Calculated properties

Measurements on unstrained Nb (Im-3m) find a band gap of 0 eV (a metal, no gap). With PBEsol, we obtain for bcc niobium (applied [110]–[001] shear of +3.6%) a calculated bandgap of 0.0 eV.
Calculations on GaAs5 [Pbam] with r2SCAN+rVV10 yield a formation enthalpy of -0.1 eV/atom.
Calculations on InBi [P4/nmm] with rev-vdW-DF2 yield a near-Fermi-level density of states (DOS, window half-width ≈ 0.4 eV) of 0.356 states/eV per atom.
Calculations on NaAlGe [P4/nmm] with r²SCAN yield an ε_2 at 3 eV excluding the intraband (Drude) term of 34 and an ε_2 at 5 eV excluding the intraband (Drude) term of 11.
With PBEsol, we obtain for C2Si3 [Imma] (remark: doubtful) a near-Fermi-level density of states (DOS, window half-width ≈ 0.2 eV) of 0.213 states/eV per atom.
Calculations on Zr2NiIr [Pmn21] with r²SCAN yield a reflectivity for light of wavelength 450 nm of 50 %, a reflectivity for light of wavelength 550 nm of 56 %, a reflectivity for light of wavelength 633 nm of 56 % and a reflectivity for light of wavelength 650 nm of 56 %.
With r2SCAN+SOC, we obtain for Sr4SbAs [P4/mmm] a near-Fermi-level density of states (DOS, window half-width ≈ 0.2 eV) of 0.468 states/eV per atom.
Calculations on Cs2Sb3O8 [C2/m] with r²SCAN yield a formation enthalpy of -1.6 eV/atom.
With PET-OMAD-S (machine-learned potential), we obtain for In2Ga2AlP5 [I-4m2] (lattice parameters set to In2Ga2AlAs5 values) a lowest Γ-point phonon frequency excluding acoustic modes (imaginary reported as negative) of 56.22 cm-1.
With r²SCAN, we obtain for Fe2Rh7Pt2 [P-1] a Fe–Rh nearest-neighbor distance of 2.62 angstrom, a Fe–Pt nearest-neighbor distance of 2.65 angstrom and a Rh–Pt nearest-neighbor distance of 2.65 angstrom.
Calculations on SrInON [Pca21] with r²SCAN yield a LTC in the direction of easiest heat flow at room temperature from the phonon Boltzmann equation at the r2SCAN level of 8.93 W m⁻¹ K⁻¹.
With r²SCAN, we obtain for LaMnN2 [Pmmn] an electric field gradient V_zz at La of 4.51 ×10²¹ V/m², an asymmetry parameter η of the La EFG tensor of 0.30, an abs(C_Q) for La of 22.5 MHz, a highest pure quadrupole resonance frequency of lanthanum of 4.77 MHz, an electric field gradient V_zz at Mn of -2.23 ×10²¹ V/m² and an asymmetry parameter η of the Mn EFG tensor of 0.22.
Calculations on PbMn2I6 [C2/m] with rVV10 yield a V/N of 37 Å3/atom.
With r2SCAN+rVV10 with HSE06 band edges, we obtain for YPt3(100) [Pm-3m]/Ge2As2Te5(0001) [P-3m1] (remark: this method failed a lab check: a barrier's change between two metals on one substrate) an n-type Schottky barrier of 0.170 eV and a p-type Schottky barrier of 0.282 eV.
Calculations on SrSn(AsO4)2 [C2/m] with HSE06 yield a calculated bandgap of 4.6 eV.
With r²SCAN, we obtain for ZrFe4In [F-43m] (remark: metallic, and in good metals electrons carry most of the heat) a ratio of bulk to shear moduli (K/G) of 2.18, a longitudinal sound velocity of 5.01 km/s, a v_t of 2.67 km/s, a v_m of 2.99 km/s, a Θ_D of 362 K and a κ_min of 0.96 W m⁻¹ K⁻¹.